At the NEVPT2 level, Cu6Hg3As4S12 (R3) shows a ligand-field excitation energy to the ⁴T_1(F) state of cobalt(II) of 0.8 eV.